| Compound | Symmetry | Functional | K0 [GPa] |
|---|---|---|---|
| AgCdF₃ | Pnma, #62 | r2SCAN+rVV10 | 79 |
| HfZr₂As₂ | P4/mbm, #127 | r2SCAN | 137 |